crystal	symmetry	functional	result
SrMgCuSi2	I-4m2	r2SCAN	ħω_p 4.30 eV; rms band velocity at the Fermi level 7.86 ×10⁵ m/s; figure of merit ρ0λ 21.3 ×10⁻¹⁶ Ω m²; ωp,min 3.96 eV; maximum plasma frequency 4.46 eV; figure of merit ρλ along the optimal transport axis 20.6 ×10⁻¹⁶ Ω m²
Sr3Pt3Al	Cmcm	r2SCAN	ħω_p 2.92 eV; rms band velocity at the Fermi level 4.24 ×10⁵ m/s; figure of merit ρ0λ 26.7 ×10⁻¹⁶ Ω m²; ωp,min 2.01 eV; maximum plasma frequency 3.61 eV; figure of merit ρλ along the optimal transport axis 20.1 ×10⁻¹⁶ Ω m²
Pt2ZnAl2	P4/mbm	r2SCAN	ħω_p 5.74 eV; rms band velocity at the Fermi level 9.05 ×10⁵ m/s; figure of merit ρ0λ 14.8 ×10⁻¹⁶ Ω m²; ωp,min 5.07 eV; maximum plasma frequency 6.04 eV; figure of merit ρλ along the optimal transport axis 14.3 ×10⁻¹⁶ Ω m²
Ti2WAl	P4/mmm	r2SCAN	ħω_p 4.09 eV; rms band velocity at the Fermi level 4.37 ×10⁵ m/s; figure of merit ρ0λ 13.4 ×10⁻¹⁶ Ω m²; ωp,min 3.36 eV; maximum plasma frequency 4.41 eV; figure of merit ρλ along the optimal transport axis 11.9 ×10⁻¹⁶ Ω m²
Sc5MgIr6	Immm	r2SCAN	ħω_p 5.05 eV; rms band velocity at the Fermi level 7.91 ×10⁵ m/s; figure of merit ρ0λ 16.4 ×10⁻¹⁶ Ω m²; ωp,min 4.78 eV; maximum plasma frequency 5.36 eV; figure of merit ρλ along the optimal transport axis 14.8 ×10⁻¹⁶ Ω m²
PtAgAu4	Cmmm	r2SCAN	ħω_p 6.56 eV; rms band velocity at the Fermi level 10.2 ×10⁵ m/s; figure of merit ρ0λ 12.2 ×10⁻¹⁶ Ω m²; ωp,min 6.11 eV; maximum plasma frequency 6.79 eV; figure of merit ρλ along the optimal transport axis 11.3 ×10⁻¹⁶ Ω m²
Sc3Cu2Zn	P-3m1	r2SCAN	ħω_p 4.34 eV; rms band velocity at the Fermi level 4.41 ×10⁵ m/s; figure of merit ρ0λ 12.2 ×10⁻¹⁶ Ω m²; ωp,min 4.13 eV; maximum plasma frequency 4.43 eV; figure of merit ρλ along the optimal transport axis 11.7 ×10⁻¹⁶ Ω m²
NbCrB	Pnma	r2SCAN	ħω_p 3.24 eV; rms band velocity at the Fermi level 3.36 ×10⁵ m/s; figure of merit ρ0λ 16.9 ×10⁻¹⁶ Ω m²; ωp,min 2.74 eV; maximum plasma frequency 3.53 eV; figure of merit ρλ along the optimal transport axis 14.3 ×10⁻¹⁶ Ω m²
La2Pd4Zn3Al	P-4m2	r2SCAN	ħω_p 4.08 eV; rms band velocity at the Fermi level 4.93 ×10⁵ m/s; figure of merit ρ0λ 15.4 ×10⁻¹⁶ Ω m²; ωp,min 3.16 eV; maximum plasma frequency 4.47 eV; figure of merit ρλ along the optimal transport axis 12.5 ×10⁻¹⁶ Ω m²
Ca5Ag4Ga	P4/mmm	r2SCAN	ħω_p 5.25 eV; rms band velocity at the Fermi level 6.64 ×10⁵ m/s; figure of merit ρ0λ 13.3 ×10⁻¹⁶ Ω m²; ωp,min 4.41 eV; maximum plasma frequency 5.62 eV; figure of merit ρλ along the optimal transport axis 11.2 ×10⁻¹⁶ Ω m²
MgPtZn2	Fm-3m	r2SCAN	ħω_p 8.32 eV; rms band velocity at the Fermi level 12.1 ×10⁵ m/s; figure of merit ρ0λ 8.69 ×10⁻¹⁶ Ω m²
Ba2Nd2Co4O11	P2/m	r2SCAN+U	ħω_p 1.99 eV; rms band velocity at the Fermi level 4.18 ×10⁵ m/s; figure of merit ρ0λ 55.2 ×10⁻¹⁶ Ω m²; ωp,min 0.13 eV; maximum plasma frequency 2.81 eV; figure of merit ρλ along the optimal transport axis 27.1 ×10⁻¹⁶ Ω m²